Computed values

Within RPA on RPBE's orbitals, for r2SCAN+rVV10's lowest face, tetragonal Bi₂OS₂ (No. 129) is found to have a RPA surface energy of 0.25 J/m^2.